## BaNi2Ge [Pmmn]
DFT (r2SCAN) results
E_above_hull: 19 meV/atom
cohesive energy of the solid: 4.20 eV/atom
density of states at the Fermi level: 0.48 per eV per atom
band-structure Sommerfeld coefficient γ_band: 4.48 mJ/(mol K²)
mass density: 6.64 g/cm³

## Ba2ScHfSe6 [Fm-3m]
r2SCAN+rVV10 results
E_above_hull: 106 meV/atom
cohesive energy of the solid: 5.02 eV/atom
density of states at the Fermi level: 0.36 per eV per atom
band-structure Sommerfeld coefficient γ_band: 8.4 mJ/(mol K²)
mass density: 5.74 g/cm³
ΔHf (incl. SOC): -1.864 eV/atom

## Co2ZnSn [P4/mmm]
DFT (r2SCAN) results
E_above_hull: 159 meV/atom
cohesive energy of the solid: 3.42 eV/atom
density of states at the Fermi level: 0.26 per eV per atom
band-structure Sommerfeld coefficient γ_band: 2.48 mJ/(mol K²)
mass density: 9.31 g/cm³
ΔHf (incl. SOC): 0.131 eV/atom

## ScRhBi [F-43m]
DFT (r2SCAN) results
E_above_hull: 0.0 meV/atom
cohesive energy of the solid: 4.71 eV/atom
density of states at the Fermi level: 0.86 per eV per atom
band-structure Sommerfeld coefficient γ_band: 6.06 mJ/(mol K²)
mass density: 9.00 g/cm³
ΔHf (incl. SOC): -0.750 eV/atom

## YCr2C2 [Fddd]
DFT (r2SCAN) results
E_above_hull: 48 meV/atom
cohesive energy of the solid: 5.47 eV/atom
density of states at the Fermi level: 0.37 per eV per atom
band-structure Sommerfeld coefficient γ_band: 4.35 mJ/(mol K²)
mass density: 5.92 g/cm³

## La2RhPt3Al4 [P-4m2]
DFT (r2SCAN) results
E_above_hull: 25 meV/atom
cohesive energy of the solid: 5.63 eV/atom
density of states at the Fermi level: 0.64 per eV per atom
band-structure Sommerfeld coefficient γ_band: 15.0 mJ/(mol K²)
mass density: 9.27 g/cm³
ΔHf (incl. SOC): -1.158 eV/atom

## Sr3Mg2Bi4 [C2/m]
r2SCAN+rVV10 results
E_above_hull: 25 meV/atom
cohesive energy of the solid: 3.03 eV/atom
density of states at the Fermi level: 0.17 per eV per atom
band-structure Sommerfeld coefficient γ_band: 3.69 mJ/(mol K²)
mass density: 6.35 g/cm³
ΔHf (incl. SOC): -0.837 eV/atom

## Cr2Ni9As [P-1]
DFT (r2SCAN) results
E_above_hull: 85 meV/atom
cohesive energy of the solid: 4.31 eV/atom
density of states at the Fermi level: 1.08 per eV per atom
band-structure Sommerfeld coefficient γ_band: 30.6 mJ/(mol K²)
mass density: 8.82 g/cm³

## NdPdSb2 [P4/nmm]
DFT (r2SCAN) results
remark: 4f levels left out
E_above_hull: 18 meV/atom
density of states at the Fermi level: 0.61 per eV per atom
band-structure Sommerfeld coefficient γ_band: 5.72 mJ/(mol K²)
mass density: 8.24 g/cm³
ΔHf (incl. SOC): -0.930 eV/atom

## YCu6In6 [Immm]
DFT (r2SCAN) results
E_above_hull: 0.0 meV/atom
cohesive energy of the solid: 3.42 eV/atom
density of states at the Fermi level: 0.22 per eV per atom
band-structure Sommerfeld coefficient γ_band: 6.8 mJ/(mol K²)
mass density: 8.50 g/cm³

## CuCd2InSe4 [Cm]
r2SCAN+rVV10 results
E_above_hull: 28 meV/atom
cohesive energy of the solid: 3.13 eV/atom
density of states at the Fermi level: 0.005 per eV per atom
band-structure Sommerfeld coefficient γ_band: 0.096 mJ/(mol K²)
mass density: 5.69 g/cm³

## CaYRhGe2 [C2/m]
DFT (r2SCAN) results
E_above_hull: 7 meV/atom
cohesive energy of the solid: 4.81 eV/atom
density of states at the Fermi level: 0.41 per eV per atom
band-structure Sommerfeld coefficient γ_band: 4.85 mJ/(mol K²)
mass density: 5.95 g/cm³

## Sc4AgAl3 [P4/mmm]
DFT (r2SCAN) results
E_above_hull: 10 meV/atom
cohesive energy of the solid: 4.14 eV/atom
density of states at the Fermi level: 0.71 per eV per atom
band-structure Sommerfeld coefficient γ_band: 13.28 mJ/(mol K²)
mass density: 3.93 g/cm³

## MgZn3Al3 [P63/m]
DFT (r2SCAN) results
E_above_hull: 108 meV/atom
cohesive energy of the solid: 2.38 eV/atom
density of states at the Fermi level: 0.37 per eV per atom
band-structure Sommerfeld coefficient γ_band: 6.16 mJ/(mol K²)
mass density: 4.43 g/cm³

## Y6Ge2BiSe3 [C2/m]
r2SCAN+rVV10 results
E_above_hull: 37 meV/atom
cohesive energy of the solid: 5.37 eV/atom
density of states at the Fermi level: 0.19 per eV per atom
band-structure Sommerfeld coefficient γ_band: 5.3 mJ/(mol K²)
mass density: 6.05 g/cm³
ΔHf (incl. SOC): -1.626 eV/atom

## ordered PdIn0.75Al0.25 [R3]
DFT (r2SCAN) results
E_above_hull: 38 meV/atom
cohesive energy of the solid: 4.02 eV/atom
density of states at the Fermi level: 0.31 per eV per atom
band-structure Sommerfeld coefficient γ_band: 1.44 mJ/(mol K²)
mass density: 9.70 g/cm³

## V4MnRu [P4/mmm]
DFT (r2SCAN) results
E_above_hull: 27 meV/atom
cohesive energy of the solid: 4.98 eV/atom
density of states at the Fermi level: 0.45 per eV per atom
band-structure Sommerfeld coefficient γ_band: 6.36 mJ/(mol K²)
mass density: 7.61 g/cm³

## Cr2IrC [P63/mmc]
DFT (r2SCAN) results
E_above_hull: 63 meV/atom
cohesive energy of the solid: 5.49 eV/atom
density of states at the Fermi level: 0.66 per eV per atom
band-structure Sommerfeld coefficient γ_band: 6.20 mJ/(mol K²)
mass density: 11.58 g/cm³
ΔHf (incl. SOC): -0.067 eV/atom

## Ti11Rh4Zn9 [Cmmm]
DFT (r2SCAN) results
E_above_hull: 47 meV/atom
cohesive energy of the solid: 4.04 eV/atom
density of states at the Fermi level: 0.51 per eV per atom
band-structure Sommerfeld coefficient γ_band: 28.8 mJ/(mol K²)
mass density: 6.84 g/cm³

## MnFeRhGe [Pmn21]
DFT (r2SCAN) results
E_above_hull: 145 meV/atom
cohesive energy of the solid: 4.56 eV/atom
density of states at the Fermi level: 0.55 per eV per atom
band-structure Sommerfeld coefficient γ_band: 5.16 mJ/(mol K²)
mass density: 9.05 g/cm³

## PdInGa3 [P21/m]
DFT (r2SCAN) results
E_above_hull: 54 meV/atom
cohesive energy of the solid: 3.24 eV/atom
density of states at the Fermi level: 0.28 per eV per atom
band-structure Sommerfeld coefficient γ_band: 3.30 mJ/(mol K²)
mass density: 7.81 g/cm³

## FePd2Ag [P4/mmm]
DFT (r2SCAN) results
E_above_hull: 0.0 meV/atom
cohesive energy of the solid: 4.07 eV/atom
density of states at the Fermi level: 0.38 per eV per atom
band-structure Sommerfeld coefficient γ_band: 3.60 mJ/(mol K²)
mass density: 10.39 g/cm³

## La2Mg4RhCu [Amm2]
DFT (r2SCAN) results
E_above_hull: 0.0 meV/atom
cohesive energy of the solid: 3.34 eV/atom
density of states at the Fermi level: 0.51 per eV per atom
band-structure Sommerfeld coefficient γ_band: 9.60 mJ/(mol K²)
mass density: 4.84 g/cm³

## CaCo2O2(PO4)2 [Fddd]
r2SCAN+U results
E_above_hull: 141 meV/atom
density of states at the Fermi level: 0.21 per eV per atom
band-structure Sommerfeld coefficient γ_band: 7.3 mJ/(mol K²)
mass density: 3.97 g/cm³

## Y2Pd3PtAl2 [P3m1]
DFT (r2SCAN) results
E_above_hull: 13 meV/atom
cohesive energy of the solid: 5.23 eV/atom
density of states at the Fermi level: 0.53 per eV per atom
band-structure Sommerfeld coefficient γ_band: 9.92 mJ/(mol K²)
mass density: 8.28 g/cm³
ΔHf (incl. SOC): -1.043 eV/atom

## SrIn3 [P63/mmc]
DFT (r2SCAN) results
E_above_hull: 57 meV/atom
cohesive energy of the solid: 2.68 eV/atom
density of states at the Fermi level: 0.57 per eV per atom
band-structure Sommerfeld coefficient γ_band: 5.40 mJ/(mol K²)
mass density: 6.20 g/cm³

## CaIrIn [Pnma]
DFT (r2SCAN) results
E_above_hull: 39 meV/atom
cohesive energy of the solid: 4.40 eV/atom
density of states at the Fermi level: 0.45 per eV per atom
band-structure Sommerfeld coefficient γ_band: 3.21 mJ/(mol K²)
mass density: 8.81 g/cm³
ΔHf (incl. SOC): -0.505 eV/atom

## Tl2AgCu2Br6 [C2/m]
r2SCAN+rVV10 results
E_above_hull: 63 meV/atom
cohesive energy of the solid: 2.83 eV/atom
density of states at the Fermi level: 0.28 per eV per atom
band-structure Sommerfeld coefficient γ_band: 7.3 mJ/(mol K²)
mass density: 5.91 g/cm³
ΔHf (incl. SOC): -0.521 eV/atom

## Ca2RuO4 [Cmce]
DFT (r2SCAN) results
E_above_hull: 29 meV/atom
cohesive energy of the solid: 5.49 eV/atom
density of states at the Fermi level: 0.18 per eV per atom
band-structure Sommerfeld coefficient γ_band: 2.94 mJ/(mol K²)
mass density: 4.68 g/cm³

## Pt5As2 [C2/c]
DFT (r2SCAN) results
E_above_hull: 0.0 meV/atom
cohesive energy of the solid: 5.15 eV/atom
density of states at the Fermi level: 0.45 per eV per atom
band-structure Sommerfeld coefficient γ_band: 7.49 mJ/(mol K²)
mass density: 16.15 g/cm³
ΔHf (incl. SOC): -0.233 eV/atom

## ErNi9In2 [P4/mbm]
DFT (r2SCAN) results
E_above_hull: 17 meV/atom
density of states at the Fermi level: 0.77 per eV per atom
band-structure Sommerfeld coefficient γ_band: 21.8 mJ/(mol K²)
mass density: 9.64 g/cm³
μ_net without 4f moments: 0.00 μB per formula unit

## ordered Ba3SbI1.5Br0.5 [C2/m]
r2SCAN+rVV10 results
E_above_hull: 20 meV/atom
cohesive energy of the solid: 3.76 eV/atom
density of states at the Fermi level: 0.40 per eV per atom
band-structure Sommerfeld coefficient γ_band: 5.70 mJ/(mol K²)
mass density: 5.00 g/cm³
ΔHf (incl. SOC): -1.687 eV/atom